Computed values

CuNaSe (P4/nmm, No. 129), element: Cu by PBEsol, harmonic → DFT-PBEsol per-axis ⟨u²⟩^(1/2) of Cu at T = 298 K 0.164 Å